First-principles data

Compound; Symmetry; System; Theory; Remark; Result; measured
NaNi2S2; P-3m1; double counting: fixed, kelvin: 600; PBEsol+DMFT at 600 K with a fixed double counting, paramagnetic; -; "paramagnet's gap by DMFT 0.0 eV; mass enhancement by DMFT 1.6; electronic heat capacity coefficient γ by DMFT, per formula unit 17.3 mJ/(mol K²); paramagnet's largest lasting local moment along one axis by DMFT 0.2 μB; largest instantaneous local moment along one axis by DMFT 1.08 μB"; -
α-SnS; Pnma; (010) surface, 4.0 Å film; HSE06@PBE; -; calculated band gap 1.84 eV; bulk SnS (Pnma): band gap 1.1 eV
Y2CF2; R-3m; -; HSE06; -; calculated least direct gap 1.99 eV; -
diantimony triselenide; Pnma; two-dimensional crystal, 1-layer slab; PET-OMat-S+D3(BJ) (machine-learned potential); -; cleavage energy 0.53 J/m²; -
HfNb2CN2; P-3m1; -; r²SCAN; without LO-TO splitting; highest zone-center phonon frequency 655 cm⁻¹; -
InScAl2N4; I-4; -; PBEsol; doubtful; hole mass (harmonic mean over directions) 1.546 m_e; -
PbSi11; P3m1; -; MACE-MPA-0 (machine-learned potential); -; bulk modulus 78 GPa; -
Cs2(HF2)Br; P4/mmm; -; r2SCAN+rVV10; -; calculated band gap 4.49 eV; -